DFT results

crystal & space group & system & method & remark & result & measured \\
\hline
IrGe₂ & C2/m & - & r2SCAN & - & elastic modulus c11 317 GPa; elastic modulus c12 128 GPa; elastic modulus c13 91.1 GPa; elastic modulus c22 197 GPa; elastic modulus c23 125 GPa; elastic modulus c33 274 GPa & - \\
hafnium diarsenide(100) surface & Pnma & terminated by As over As and Hf & r2SCAN & - & mean of the two principal surface stresses (tension positive) 2.3 N/m & - \\
silver orthotellurate & R3̄ & - & r2SCAN & - & modulus of rigidity 16.3 GPa; E-modulus 45.3 GPa; Poisson ratio (ν) 0.39; D_calc 7.78 g/cm^3; bulk modulus under hydrostatic loading 67.1 GPa; elastic anisotropy (universal index) 4.9 & - \\
tin(II) oxalate & C2/c & - & r²SCAN+rVV10 & - & minimum C–O interatomic distance 1.24 Å; minimum Sn–O interatomic distance 2.23 Å & - \\
Ag₂SeO₄(001) on MgBr₂(0001) & - & - & r²SCAN+rVV10 & - & ideal work of separation 0.233 J m-2; smallest cross-interface atomic separation 3.05 Å; interface dipole Δ 0.366 eV & - \\
Dy2CuGa & P4/mmm & -1.5% uniaxial strain along [001] & PBEsol & not the ground state & average strain perpendicular to the loading direction 0.561 % & - \\
C₁₄H₉Cu₂N₅S₂ & P1̄ & - & HSE06 & - & theoretical energy band gap 2.21 eV & - \\
MgScNb₂N₅ & Cm & - & r2SCAN & - & net spin moment 0.00 μ_B/atom & - \\
Y₃Zn₂Ga & P3̄m1 & +0.8% biaxial strain parallel to (0001) & HSEsol & - & theoretical energy band gap 0.00 eV & - \\
Ti₂MoSn & P4/mmm & - & r2SCAN & - & minimum Ti–Mo interatomic distance 2.82 Å; minimum Ti–Sn interatomic distance 2.82 Å & - \\
rubidium hexafluorohafnate & P3̄m1 & - & r2SCAN & - & modulus of rigidity 14.9 GPa; E-modulus 38.0 GPa; Poisson ratio (ν) 0.28; D_calc 4.99 g/cm^3; bulk modulus under hydrostatic loading 28.0 GPa; elastic anisotropy (universal index) 0.14 & - \\
ordered Mg₀.₇₅Cd₀.₂₅O & Cmmm & 15 GPa & r2SCAN & - & maximum first-shell Cd–neighbour separation r_max 2.230 Å; volume strain εV -7.533 % & - \\
SrCu₂PdO₄ & Ama2 & - & r²SCAN+U & - & bulk elastic modulus 159 GPa & - \\
ordered GeSe₀.₇₅S₀.₂₅(010) surface & Pmn2₁ & terminated by Ge₂Se₂ over Ge₂SeS & r2SCAN & - & surface relaxation Δz of the outer Se atoms (relative to the slab center, outward positive) -0.17 Å; surface relaxation Δz of the outer Ge atoms (relative to the slab center, outward positive) -0.31 Å & - \\
β-strontium disilicide & - & - & r2SCAN & - & D_calc 3.50 g/cm^3; formation energy ΔEcp relative to the most competing phases 11 meV per atom; E_coh per atom 4.12 eV/atom; DOS at EF 0.28 per eV per atom & density = 3.51 g/cm³ (α-ThSi2 type, high-pressure high-temperature synthesised form, X-ray diffraction) \\
SrIrP & P2₁3 & - & r2SCAN & - & optical reflectivity R at 450 nm 53 %; optical reflectivity R at 550 nm 51 %; optical reflectivity R at 633 nm 40 %; optical reflectivity R at 650 nm 40 % & - \\